compound; space group; method; screening wavenumber [Å⁻¹]
V2O5; P4/n; a fit to the RPA's screening (on r2SCAN's bands); 1.33